Calculated properties

Compound, Space group, System, Theory, Remark, Result
AgAu₂Pd₉, P3̄m1, -, PET-OMat-S (machine-learned potential), -, vt (polycrystal) 1.818 km/s; Debye temperature from elastic wave velocities 243.0 K
Ga₃LaMn, I4̄m2, -, DFT-r2SCAN, -, DOS at the Fermi level 0.36 per eV per atom
Bi₂La₄PS, Imma, -, r2SCAN+rVV10, -, ρλ figure of merit along the worst transport axis 37.5 ×10⁻¹⁶ Ω m²
AlIn₇P₈, F4̄3m, "phosphorus-site vacancy, site 16e at 0.88 0.88 0.88", r2SCAN+rVV10 with HSE06 band edges, -, photoluminescence linewidth at 300 K for recombination of a valence-band hole with the defect in charge state 0 0.29 eV
(001)-oriented CaO₆SrTi₂ surface, Cmcm, -, DFT-r2SCAN, -, surface energy per unit area 1.2 J m-2
CuGaSTe, I2₁2₁2₁, at 300 K, DFT-r2SCAN, -, frequency ω at which the normalized cumulative κL reaches 50% 36 cm^-1; frequency ω at which the normalized cumulative κL reaches 90% 58 cm^-1
BCCs, P6₃/mmc, -, DFT-PBEsol, -, lowest zone-center optical phonon frequency (negative if imaginary) 49.82 cm^-1; spectral reflectance at 589 nm 30.30 %; extinction coefficient at 589 nm 1.123; extinction coefficient at 193 nm 0.798
BaZnPF, P4/nmm, holes, HSE06 with spin–orbit coupling, -, absolute Seebeck coefficient S(T = 900 K) at doping level N = 1e+18 cm⁻³ 687 uV/K; absolute Seebeck coefficient S(T = 900 K) at doping level N = 1e+19 cm⁻³ 498 uV/K; absolute Seebeck coefficient S(T = 900 K) at doping level N = 1e+20 cm⁻³ 300 uV/K; absolute Seebeck coefficient S(T = 900 K) at doping level N = 1e+21 cm⁻³ 104 uV/K
Au₃Cu, I4/mmm, -1.2% biaxial strain in the (100) plane, DFT-PBEsol, without LO-TO splitting, highest-frequency Γ mode without LO–TO splitting 169 cm^-1
Ga₂Ni₈Si, C2/m, -, DFT-r2SCAN, -, bare intraband plasma frequency ħω_p 4.43 eV; minimum unscreened ħω_p over polarizations 4.02 eV; ħω of the lowest plasmon 18.31 eV; LSPR quality factor −ε′/ε″ (λ = 633 nm) 0.52; αs (opaque sample) 36 %; T_vis of a 10 nm film 29 %
Ir₃Mg₂Si, R3̄m, -, DFT-r2SCAN, -, ρλ figure of merit along the worst transport axis 18.0 ×10⁻¹⁶ Ω m²
AsAu₂Ba₂Sn, P6̄m2, -, DFT-PBEsol, -, lowest zone-center optical phonon frequency (negative if imaginary) 41.52 cm^-1
CsRb2LaF6, C2/m, -, DFT-r2SCAN, -, effective mass mn* for electrons 15° away from the a axis 0.54 m_0; me* along b 0.55 m_0; electron effective mass at 15° from the normal to the ab plane 0.62 m_0
La3Pd2Ga9, Immm, -, DFT-r2SCAN, -, EFG tensor eigenvalue Vzz for Pd 1.56 ×10²¹ V/m²; η of the EFG at Pd 0.75; Pd NQCC (absolute value) 24.8 MHz; max. NQR freq. (Pd) 6.85 MHz
Au₂PtSbSc₃Si₂, Imm2, -, DFT-r2SCAN, -, E_f -0.9 eV atom⁻¹
BaF₆Ni₂, Pnma, "temperature: 300, grain: 50", DFT-HSE06, -, "τ_4ph⁻¹/τ_tot⁻¹ for heat-carrying phonons at T = 300 K (HSE06, Boltzmann equation) 6.1 %; phonon mean free path at 50% cumulative lattice thermal conductivity at 300 K (BTE, HSE06) 29.1 nm; bulk-normalised phonon thermal conductivity κph/κph,bulk at grain size d = 50 nm and T = 300 K (HSE06) 67.8 %"
Li₂O₃Rh, Immm, on the lattice of Li2TaO3, BLYP, -, density of states N(E) averaged over approximately EF ± 0.2 eV 0.655 states/eV per atom
C2/c Y₂GeO₅(101̄)/P4₂/mnm SnO₂(110) heterojunction, -, -, r2SCAN+rVV10 with HSE06 band edges, -, Ev(film) - Ev(substrate) -0.323 eV; Ec(film) - Ec(substrate) 2.69 eV
I₆MgSbTl, P312, -, r2SCAN+rVV10, -, EFG tensor eigenvalue Vzz for Tl -1.67 ×10²¹ V/m²; η of the EFG at Tl 0.00; EFG tensor eigenvalue Vzz for Mg -0.055 ×10²¹ V/m²; η of the EFG at Mg 0.00; Mg NQCC (absolute value) 0.263 MHz; max. NQR freq. (Mg) 0.079 MHz
N₁₀Si₇Sr, Pc, -, DFT-r2SCAN, -, position of the strongest Raman peak 94 cm^-1; strongest Raman peak area as % of total spectral area 11; scattering efficiency of the strongest Raman-active phonon 17 ×10⁻⁹ per cm per sr; Raman efficiency (total) 150 ×10⁻⁹ per cm per sr; average high-frequency dielectric constant ε∞ 3.94
Pd₂Si₃Y₃, Cmcm, -, DFT-r2SCAN, "metallic, and in good metals electrons carry most of the heat", ratio of bulk to shear moduli (K/G) 1.67; longitudinal wave velocity 5.58 km/s; vt 3.22 km/s; average speed of sound 3.58 km/s; θD 395 K; minimum phonon thermal conductivity 0.92 W/m·K
Mo₂N₄VZr, P2/m, P2/m order with 44% unlike pairs, PBEsol+DMFT, -, largest long-lived d-shell local moment in the paramagnetic state 0.441 μ_B; maximum instantaneous local moment of a d shell 1.783 μ_B; quasiparticle mass enhancement 1/Z 1.343
S₄SbSc₅, Immm, -, DFT-r2SCAN, -, "L* 60; CIELAB a* (+ red, − green) 4; yellowness (b*) 8; chroma (C*ab) 9"
AsAuSc₂, Cmcm, -, DFT-r2SCAN, -, DOS at the Fermi level (SOC included) 0.40 per eV per atom
Sc6MoO12, R-3, -, DFT-r2SCAN, -, convex hull distance ΔE_hull 9 meV per atom; cohesive energy (E_coh) 6.86 eV atom⁻¹; volumetric mass density 4.31 g/cc
C2/m TaSb₂(201̄) grown on Pnma GdAlO₃(001), -, -, r2SCAN+rVV10, -, closest atomic contact across the interface 2.09 Å; interface dipole 0.73 eV
Ni₃S₈, R3̄, -, DFT-r2SCAN, -, magnetic moment 0.1 μ_B/atom
Ca3EuSb2O, I4mm, -, r2SCAN+rVV10, -, saturation magnetization 0.45 T; spin polarization P at the Fermi energy 98 %
CuO₂, Immm, -, DFT-HSE06, -, magnetic moment 0.3 μ_B/atom
LiPd₈, I4/mmm, on the lattice of Pd8Cu, MACE-MPA-0 (machine-learned potential), -, bulk modulus 125 GPa
IrPt₄Sc₅, P4/mmm, -, DFT-r2SCAN, -, Ir spin moment magnitude (with SOC) 0.18 μ_B; total spin magnetic moment with spin-orbit coupling 0.15 μB per formula unit
C₂Ti₂V, R3̄m, -, DFT-r2SCAN, -, E_f -0.8 eV atom⁻¹